Computed values

Cs2Th2S5 (Cmce) / Meep, on r2SCAN+rVV10 with the gap of HSE06 / wire grid's extinction ratio at 193 nm: 38.1 dB / wire grid's transmittance at 193 nm: 26 %